HSE06 with spin-orbit coupling predicts that inverse perovskite Ba3PbO has a signed inversion gap at the HSE06 level (positive if normal, negative if inverted) of -0.82 eV and an energy gap E_g from HSE06 with spin-orbit interaction of 0.00 eV.